Simulation summary

Formula, Symmetry, Theory, Result
Y₄CdS₇, Cm, r2SCANh, cell volume 541.2 Å³; number of atoms in the cell 24
Zr₃Au₂Zn, P4/mmm, r2SCAN, unit cell volume 117.1 Å³; number of atoms in the cell 6; volume per atom 19.52 Å³
In₅BN₆, Pmm2, MACE-MPA-0 (machine-learned potential), conventional cell volume (Z = 1) 169.9 Å³
NbNiCuAl, F-43m, PBEsol, volume of the conventional unit cell 213.8 Å³; number of formula units Z 4
Ge₃N₂P₂, Pm, PBE, volume of the conventional unit cell (14 atoms) 230.4 Å³; volume per atom 16.46 Å³
Pb₄AsI₅, C2/m, rev-vdW-DF2, unit cell volume (20 atoms) 813.8 Å³; volume per atom 40.69 Å³
CrNiP, Pnma, r2SCAN, cell volume V 142.1 Å³; number of atoms in the cell 12
Ni₅Cu₂Zn, I4/mmm, r2SCAN, unit cell volume (16 atoms) 175.2 Å³
BaYCuO₃, Pnma, r2SCAN, conventional cell volume (24 atoms) 424.1 Å³
MgSc₂N₂F₂, F4̄3m, SevenNet-0 (machine-learned potential), unit cell volume (56 atoms) 767.3 Å³; volume per atom 13.70 Å³
BiTa₃S₆, P6̄2m, r2SCAN, cell volume V (10 atoms) 209.2 Å³; volume per atom 20.92 Å³
HfNbCP, P4/mmm, PET-OMat-S (machine-learned potential), conventional cell volume (4 atoms) 58.48 Å³; volume per atom 14.62 Å³
iron digermanide (FeGe₂), P4₂/mnm, r2SCAN, unit cell volume (6 atoms) 98.40 Å³; volume per atom 16.40 Å³
Au₂Te₂Se, C2/m, PET-MAD-S 1.6 (machine-learned potential), volume of the conventional unit cell (Z = 2) 238.9 Å³
Sn₃Si, P4̄m2, GFN1-xTB (tight binding), conventional cell volume (4 atoms) 122.6 Å³
lead tetrafluoride (PbF₄), I4̄3m, LDA, conventional cell volume 125.6 Å³; number of formula units Z 2